Calculated properties

Compound & Space group & Method & Result \\
\hline
zinc-blende GaP & F-43m & PET-OMAD-S (machine-learned potential) & volume of the conventional unit cell 160.8 Å³; number of atoms in the cell 8; volume per atom 20.11 Å³ \\
In1 Pd6 W1 & P4/mmm & r2SCAN-L & unit cell volume 125.9 Å³; number of atoms in the cell 8; volume per atom 15.74 Å³ \\